## Ag2CdSnSe4 (I-42m, No. 121), p-type transport
r2SCAN + spin-orbit coupling results
remark: The undoped crystal's own electrons and holes change the coefficient by 10 μV/K or more up to 10¹⁸ per cm³ at 300 K, up to 10¹⁹ at 600 K and up to 10²⁰ at 900 K, and the second set's often at heavier doping and lower temperature too. Those values, of which some even have their sign reversed, hang on the gap, and on giving electrons and holes the same relaxation time. r2SCAN usually makes a gap too narrow. HSE06 gives these bands a gap of 0.65 eV
S at carrier concentration 1e+18 cm⁻³ and T = 300 K: 274 μV K⁻¹
S at carrier concentration 1e+19 cm⁻³ and T = 300 K: 302 μV K⁻¹
S at carrier concentration 1e+20 cm⁻³ and T = 300 K: 154 μV K⁻¹
S at carrier concentration 1e+21 cm⁻³ and T = 300 K: 63 μV K⁻¹

## SiTe3 (Pnma, No. 62)
r2SCAN+rVV10 results
remark: has imaginary modes; may be too low, without LO-TO splitting
maximum phonon wavenumber: 386 cm⁻¹

## SrPb3V2O8 (Amm2, No. 38)
r²SCAN results
remark: doubtful
theoretical energy gap: 0.00 eV

## Cs4CdF6 (R-3c)
HSE06 results
theoretical direct gap Eg^dir: 6.73 eV
bandgap calculated with spin–orbit coupling (SOC): 6.72 eV